DFT results

K2SrP4O12 [I-4] by r2SCAN with spin–orbit coupling -> spin-splitting energy ΔE (VB) 14 meV, conduction band spin-splitting energy 0.00 meV
TeSe [P1] by r2SCAN with spin–orbit coupling -> spin-splitting energy ΔE (VB) 220 meV, conduction band spin-splitting energy 20 meV
YZnAsO [P4/nmm] by r2SCAN with spin–orbit coupling -> spin-splitting energy ΔE (VB) 0.00 meV, k-linear spin-splitting coefficient of the valence band 0.00 eV Å, conduction band spin-splitting energy 0.00 meV, coefficient α of the linear-in-k spin splitting in the conduction band 0.00 eV Å
C₄H₅N₃O₅ [Cmc2₁] by r2SCAN with spin–orbit coupling -> spin-splitting energy ΔE (VB) 0.00 meV, conduction band spin-splitting energy 0.00 meV
C₂H₆OSe [P-1] by r2SCAN with spin–orbit coupling -> spin-splitting energy ΔE (VB) 0.00 meV, k-linear spin-splitting coefficient of the valence band 0.00 eV Å, conduction band spin-splitting energy 0.00 meV, coefficient α of the linear-in-k spin splitting in the conduction band 0.00 eV Å
C17H14O3S [P-1] by r2SCAN with spin–orbit coupling -> spin-splitting energy ΔE (VB) 0.00 meV, k-linear spin-splitting coefficient of the valence band 0.00 eV Å, conduction band spin-splitting energy 0.00 meV, coefficient α of the linear-in-k spin splitting in the conduction band 0.00 eV Å
Ag₂PbSnF₈ [P2/m] by r2SCAN with spin–orbit coupling -> spin-splitting energy ΔE (VB) 0.00 meV, k-linear spin-splitting coefficient of the valence band 0.00 eV Å, conduction band spin-splitting energy 0.00 meV, coefficient α of the linear-in-k spin splitting in the conduction band 0.00 eV Å
SrCdSbBr [R-3m] by r2SCAN with spin–orbit coupling -> spin-splitting energy ΔE (VB) 0.00 meV, k-linear spin-splitting coefficient of the valence band 0.00 eV Å, conduction band spin-splitting energy 0.00 meV, coefficient α of the linear-in-k spin splitting in the conduction band 0.00 eV Å
Rb4BeSb2 [R-3m] by r2SCAN with spin–orbit coupling -> spin-splitting energy ΔE (VB) 0.00 meV, k-linear spin-splitting coefficient of the valence band 0.00 eV Å, conduction band spin-splitting energy 0.00 meV, coefficient α of the linear-in-k spin splitting in the conduction band 0.00 eV Å
Rb₂MgSe₂ [Ibam] by r2SCAN with spin–orbit coupling -> spin-splitting energy ΔE (VB) 0.00 meV, k-linear spin-splitting coefficient of the valence band 0.00 eV Å, conduction band spin-splitting energy 0.00 meV, coefficient α of the linear-in-k spin splitting in the conduction band 0.00 eV Å
Fr₄HgAs₂ [R-3m] by r2SCAN with spin–orbit coupling -> spin-splitting energy ΔE (VB) 0.00 meV, k-linear spin-splitting coefficient of the valence band 0.00 eV Å, conduction band spin-splitting energy 0.00 meV, coefficient α of the linear-in-k spin splitting in the conduction band 0.00 eV Å
Bi₂CdS₄ [C2/m] by r2SCAN with spin–orbit coupling -> spin-splitting energy ΔE (VB) 0.00 meV, k-linear spin-splitting coefficient of the valence band 0.00 eV Å, conduction band spin-splitting energy 0.00 meV, coefficient α of the linear-in-k spin splitting in the conduction band 0.00 eV Å
Ba2SiO4 [P21/m] by r2SCAN with spin–orbit coupling -> spin-splitting energy ΔE (VB) 0.00 meV, k-linear spin-splitting coefficient of the valence band 0.00 eV Å, conduction band spin-splitting energy 0.00 meV, coefficient α of the linear-in-k spin splitting in the conduction band 0.00 eV Å
Ba₃O₂At₂ [C2/m] by r2SCAN with spin–orbit coupling -> spin-splitting energy ΔE (VB) 0.00 meV, k-linear spin-splitting coefficient of the valence band 0.00 eV Å, conduction band spin-splitting energy 0.00 meV, coefficient α of the linear-in-k spin splitting in the conduction band 0.00 eV Å
Ba₂Ti₃O₈ [C2/m] by r2SCAN with spin–orbit coupling -> spin-splitting energy ΔE (VB) 0.00 meV, k-linear spin-splitting coefficient of the valence band 0.00 eV Å, conduction band spin-splitting energy 0.00 meV, coefficient α of the linear-in-k spin splitting in the conduction band 0.00 eV Å
C4H2P2OCl4 [P-421m] by r2SCAN with spin–orbit coupling -> spin-splitting energy ΔE (VB) 0.00 meV, conduction band spin-splitting energy 0.00 meV
C₆H₄CuNO₂ [Fdd2] by r2SCAN with spin–orbit coupling -> spin-splitting energy ΔE (VB) 1 meV, conduction band spin-splitting energy 0.00 meV
NaTlZn₂F₆ [P4/mmm] by r2SCAN with spin–orbit coupling -> spin-splitting energy ΔE (VB) 0.00 meV, k-linear spin-splitting coefficient of the valence band 0.00 eV Å, conduction band spin-splitting energy 0.00 meV, coefficient α of the linear-in-k spin splitting in the conduction band 0.00 eV Å
TlCaScBr₆ [P-31c] by r2SCAN with spin–orbit coupling -> spin-splitting energy ΔE (VB) 0.00 meV, k-linear spin-splitting coefficient of the valence band 0.00 eV Å, conduction band spin-splitting energy 0.00 meV, coefficient α of the linear-in-k spin splitting in the conduction band 0.00 eV Å
RbSi₂BO₆ [P2₁2₁2₁] by r2SCAN with spin–orbit coupling -> spin-splitting energy ΔE (VB) 0.00 meV, conduction band spin-splitting energy 0.00 meV
Na₂PdCl₆ [P2₁/c] by r2SCAN with spin–orbit coupling -> spin-splitting energy ΔE (VB) 0.00 meV, k-linear spin-splitting coefficient of the valence band 0.00 eV Å, conduction band spin-splitting energy 0.00 meV, coefficient α of the linear-in-k spin splitting in the conduction band 0.00 eV Å
RaGaSnH [P3m1] by r2SCAN with spin–orbit coupling -> spin-splitting energy ΔE (VB) 0.00 meV, conduction band spin-splitting energy 0.00 meV, coefficient α of the linear-in-k spin splitting in the conduction band 0.28 eV Å
FrLi₂H₃ [Cmcm] by r2SCAN with spin–orbit coupling -> spin-splitting energy ΔE (VB) 0.00 meV, k-linear spin-splitting coefficient of the valence band 0.00 eV Å, conduction band spin-splitting energy 0.00 meV, coefficient α of the linear-in-k spin splitting in the conduction band 0.00 eV Å
Ba2YAuO6 [Fm-3m] by r2SCAN with spin–orbit coupling -> spin-splitting energy ΔE (VB) 0.00 meV, k-linear spin-splitting coefficient of the valence band 0.00 eV Å, conduction band spin-splitting energy 0.00 meV, coefficient α of the linear-in-k spin splitting in the conduction band 0.00 eV Å
KLaTe4 [P4/nbm] by r2SCAN with spin–orbit coupling -> spin-splitting energy ΔE (VB) 0.00 meV, k-linear spin-splitting coefficient of the valence band 0.00 eV Å, conduction band spin-splitting energy 0.00 meV, coefficient α of the linear-in-k spin splitting in the conduction band 0.00 eV Å
CsLaHgTe₃ [Cmcm] by r2SCAN with spin–orbit coupling -> spin-splitting energy ΔE (VB) 0.00 meV, k-linear spin-splitting coefficient of the valence band 0.00 eV Å, conduction band spin-splitting energy 0.00 meV, coefficient α of the linear-in-k spin splitting in the conduction band 0.00 eV Å
AgInCr₂O₈·2H₂O [P-1] by r2SCAN with spin–orbit coupling -> spin-splitting energy ΔE (VB) 0.00 meV, k-linear spin-splitting coefficient of the valence band 0.00 eV Å, conduction band spin-splitting energy 0.00 meV, coefficient α of the linear-in-k spin splitting in the conduction band 0.00 eV Å
LiH₆I [Immm] by r2SCAN with spin–orbit coupling -> spin-splitting energy ΔE (VB) 0.00 meV, k-linear spin-splitting coefficient of the valence band 0.00 eV Å, conduction band spin-splitting energy 0.00 meV, coefficient α of the linear-in-k spin splitting in the conduction band 0.00 eV Å
AcInO₂Se [P2₁/m] by r2SCAN with spin–orbit coupling -> spin-splitting energy ΔE (VB) 0.00 meV, k-linear spin-splitting coefficient of the valence band 0.00 eV Å, conduction band spin-splitting energy 0.00 meV, coefficient α of the linear-in-k spin splitting in the conduction band 0.00 eV Å
Cu₄Sn₇S₁₆ [R3m] by r2SCAN with spin–orbit coupling -> spin-splitting energy ΔE (VB) 0.00 meV, conduction band spin-splitting energy 0.00 meV
Fr₃Ca₂Cl₇ [I4/mmm] by r2SCAN with spin–orbit coupling -> spin-splitting energy ΔE (VB) 0.00 meV, k-linear spin-splitting coefficient of the valence band 0.00 eV Å, conduction band spin-splitting energy 0.00 meV, coefficient α of the linear-in-k spin splitting in the conduction band 0.00 eV Å
LaVO₄ [P4/nbm] by r2SCAN with spin–orbit coupling -> spin-splitting energy ΔE (VB) 0.00 meV, k-linear spin-splitting coefficient of the valence band 0.00 eV Å, conduction band spin-splitting energy 0.00 meV, coefficient α of the linear-in-k spin splitting in the conduction band 0.00 eV Å